r2SCAN with independent particles and HSE06's gap, at 193 nm run on ThAl₂CaO₆ (space group No. 31), gap: HSE06, wavelength: 193, thickness: 500 finished: index of refraction at λ = 193 nm (if hν is below the direct bandgap) = 2.35, Δn at 193 nm (for hν < direct E_g) = 0.009